[r²SCAN+rVV10] Cs2Er2PaS6 in C2/m: Pa site magnetic moment without 4f moments = 0.91 μ_B